First-principles data

[r2SCAN] NbCoSn in F-43m: high-frequency dielectric constant ε_∞ (r2SCAN) = 21.96
[r2SCAN+SOC] ZrRuIrAl in F-43m: Δ_SO = 0.26 eV, hole-band spin splitting = 27 meV, SOC-induced conduction-band spin splitting = 2 meV